Computed values

1. ordered Sn0.25Ge0.75B3 in Ima2: hybrid DFT (HSE06) formation energy 0.0 eV per atom
2. La2MnNi4Ge3 in P-4m2: DFT (r2SCAN) largest spin moment within a sphere 3.73 μB
3. P2 Sc1 Zr1 in R-3m, uniaxially strained by -1.2% along [0001]: PET-MAD-S 1.6 (machine-learned potential) volume 19 Å³ per atom
4. CaLa3Bi2 in P-4m2: r²SCAN+rVV10 resistivity times mean free path along worst axis 929 ×10⁻¹⁶ Ω m²
5. Cd1 N2 Ta1 in I41/amd: TM volume 12 Å³ per atom
6. Br10 Co1 Er6 in P-1: r²SCAN+rVV10 bulk modulus 25 GPa
7. Se2 Te1 in P-3m1: HSE06+D3 theoretical band gap 0.1 eV
8. C8H10N2 in P21/c, pressure: 6 GPa: vdW-DF-cx theoretical band gap 5.4 eV
9. Br6 Cu2 Rb1 Sb1 in R-3: r²SCAN+rVV10 field gradient Vzz (Rb) -2.72 ×10²¹ V/m², field gradient's asymmetry (Rb) 0.00, quadrupole coupling size (Rb) 8.79 MHz, highest NQR line (Rb) 4.39 MHz, field gradient Vzz (Cu) 8.88 ×10²¹ V/m², field gradient's asymmetry (Cu) 0.00
10. Cd1 Ge2 Na6 in C2/m: DFT (r2SCAN) interband ε2 (0.5 eV) 1.7, interband ε2 (0.75 eV) 4.6, interband ε2 (1 eV) 9.0, interband ε2 (1.25 eV) 18, interband ε2 (1.5 eV) 30, interband ε2 (2 eV) 18
11. Mo1 Si1 Ta1 in P-62m: DFT (r2SCAN) electrons per atom (filled shells, Ta 5d) 4.0, band centre from the Fermi level (filled shells, Ta 5d) -2.76 eV, electrons per atom (filled shells, Mo 4d) 5.5, band centre from the Fermi level (filled shells, Mo 4d) -2.41 eV, electrons per atom (filled shells, Si 3p) 2.8, band centre from the Fermi level (filled shells, Si 3p) -3.94 eV
12. Mn2 O5 Sr2 in Pbam, at a temperature of 600 K: r²SCAN+U lattice thermal conductivity (a) 2.4 W/(m K), lattice thermal conductivity (b) 2.3 W/(m K), lattice thermal conductivity (c) 3.4 W/(m K)
13. HfSnPtSeS5 in P1: vdW-DF-cx (remark: doubtful) electron effective mass 0.88 electron masses
14. Cd1 Mg1 O3 Zn1 in P3m1: DFT (r2SCAN) theoretical band gap 1.0 eV
15. GaAl4N2As3 in R3m: PET-OMat-S (machine-learned potential) elastic constant C44 34.14 GPa, Poisson's ratio (Hill average) 0.318, Vickers hardness (empirical estimate) 5.322 GPa, longitudinal speed of sound in a polycrystal 5.749 km/s, transverse speed of sound in a polycrystal 2.973 km/s, elastic Debye temperature 378.6 K
16. Ga3 Si2 Y2 in C2/m: DFT (r2SCAN) states at the Fermi level 0.25 per eV per atom